Simulation summary

compound; space group; system; theory; remark; net magnetic moment [μB/atom]
cubic Gd₃ScO; Pm-3m; pressurized to 3 GPa; PBEsol+SOC; not the ground state; 4.27
orthorhombic Ca₇Ni₁₃; Cmcm; -; r2SCAN; the magnetic order is undecided; 0.10
211 MAX phase Cr₂AlC; -; -; rev-vdW-DF2; in its own antiferromagnetic order; 0.00
monoclinic VPS₄; C2/m; -; r2SCAN+rVV10; -; 0.00
monoclinic Y₃GaSe₂; C2/m; -; r2SCAN; -; 0.00
trigonal CoNiCl₆; P-31m; uniaxial strain ε = +1% along [0001]; rev-vdW-DF2; -; 0.12
K4LaNp3Te8; R-3m; -; r2SCAN+rVV10; -; 0.75
monoclinic Ca₂CeTaN₄; P2/m; -; r2SCAN; -; 0.00
trigonal Cu₂CoF₉; P-3m1; -; r2SCAN; the magnetic order is undecided; 0.00
YZrFe4Si4; P4/mmm; -; r2SCAN; -; 1.01
monoclinic HfVSi₂O₇; C2; -; LDA; -; 0.27
monoclinic MnPS₃; C2/m; -; LDA; -; 0.00
hexagonal Cu₃BrCl₃; P6₃/m; -; r2SCAN+rVV10; -; 0.06
hexagonal CsRbGd₂Te₄; P-6m2; -; r2SCAN+rVV10; -; 0.00
tetragonal Mn₂AgAl₃; P4/mmm; -; SCAN+rVV10; -; 0.82
In2CrSe4; Imma; -; r2SCAN+rVV10; -; 0.53